| Formula | Space group | Functional | σ_abs/V for a small spherical nanoparticle in water at λ = 400–700 nm [μm²/μm³] | σ_abs/V for a small spherical nanoparticle in water at λ = 700–1350 nm [μm²/μm³] |
|---|---|---|---|---|
| AgAu4ZnAl2 | R-3m | r2SCAN | 12 | 3.2 |
| Sc3AgN | Imma | r2SCAN | 17 | 7.4 |
| CaPdSb | P-6m2 | r2SCAN | 15 | 17 |
| NbRhP2 | Pnma | r2SCAN | 11 | 5.8 |